Computed values

CaCl2·2H2O (Pbcn, no. 60)
functional: r2SCAN and r2SCAN+rVV10
electronic permittivity: 2.48
ionic permittivity: 3.45
refractive index: 1.57
birefringence: 0.007
reflectance below the gap: 0.050
electronic polarisability: 9.98 Å³ per formula unit

β-trisilicon tetranitride, substitutional Mg impurity at the Si site complexed with a substitutional O impurity at the N site
functional: r2SCAN
lowest energy found relative to the nearest pair (charge -1, 3.38 Å apart): 1.58 eV
lowest energy found relative to the nearest pair (charge -1, 3.91 Å apart): 1.55 eV

Sr6Ag2Ga (Fmmm, no. 69)
functional: r2SCAN
width of hyperbolic range: 0.00 eV
mean interband ε2 from 800 to 2500 nm: 30

AmTiSi3O9 (P-6c2, no. 188)
functional: r2SCAN+U
mean Bader charge (Am): 1.84 e
mean Bader charge (Ti): 2.42 e
mean Bader charge (Si): 3.33 e
mean Bader charge (O): -1.58 e

Sr2Zn3Sn (Fmmm, no. 69)
functional: r2SCAN
resistivity times mean free path along worst axis: 46.3 ×10⁻¹⁶ Ω m²

SrCaGe (F-43m), (110) surface, 7.8 Å film
functional: PET-OMat-S+D3(BJ) (machine-learned potential)
surface energy: 0.73 J/m²

Ga3AsTe2Se (Cm, no. 8), mobile holes (h⁺)
functional: r2SCAN+SOC
remark: The undoped crystal's own electrons and holes change the coefficient by 10 μV/K or more up to 10¹⁸ per cm³ at 900 K, and the second set's often at heavier doping and lower temperature too. Those values hang on the gap, and on giving electrons and holes the same relaxation time. r2SCAN usually makes a gap too narrow. HSE06 gives these bands a gap of 1.31 eV
highest power factor over relaxation time (300 K): 5.3 ×10¹⁰ W/(m K² s)
highest power factor over relaxation time (600 K): 15 ×10¹⁰ W/(m K² s)
highest power factor over relaxation time (900 K): 25 ×10¹⁰ W/(m K² s)

K4Y3ThS8 (R-3m, no. 166)
functional: r2SCAN+rVV10
states at the Fermi level: 0.30 per eV per atom

ScAsS3 (Pnma), As on Sc's site, in the growth that favours it most
functional: r2SCAN+rVV10 with HSE06 band edges
remark: further charges may be stable; Its formation energy is below zero at every Fermi level, so either the crystal takes up this defect in bulk, or a competing phase that would limit it isn't listed
formation energy with Fermi level in mid gap: -0.13 eV

Al4PAs2Sb (P-4m2, no. 115)
functional: HSE06
computed band gap: 1.67 eV

RbIrPbH6 (P3m1, no. 156)
functional: r2SCAN
nearest neighbours (Ir–H): 1.66 Å
nearest neighbours (Pb–H): 2.45 Å
nearest neighbours (Rb–H): 2.84 Å

Ba2Ag3Ga4Sn (P-4m2)
functional: r2SCAN
shear modulus: 24.3 GPa
Young's modulus: 63.4 GPa
Poisson ratio: 0.31
density: 6.90 g/cm³
hydrostatic bulk modulus: 54.5 GPa
universal anisotropy index: 0.43

K2PoBr6 (P2_1/c, no. 14)
functional: r2SCAN+rVV10
formation energy: -1.23 eV per atom

V4O3F9 (P1, no. 1)
functional: r2SCAN+U
energy above hull: 16 meV/atom
density: 3.50 g/cm³

Ag2GeTe2S (Cmc2_1, no. 36), vacant Te site, growth conditions most conducive to defect formation
functional: r2SCAN+rVV10 with HSE06 band edges
remark: further charges may be stable
formation energy with Fermi level at valence band top (charge 0): 1.02 eV

Na2C6O4Br2·4H2O (P-1, no. 2)
functional: r2SCAN+rVV10
shear modulus: 12.0 GPa
Young's modulus: 31.4 GPa
Poisson ratio: 0.31
density: 2.41 g/cm³
hydrostatic bulk modulus: 23.9 GPa
universal anisotropy index: 2.8